Calculated properties

Formula; Symmetry; Theory; Remark; ΔE vs. Pmm2 order [meV per atom]
monoclinic Fe3MnB4; C2/m; HISS; doubtful: it includes the strain energy of another functional's geometry; 1.504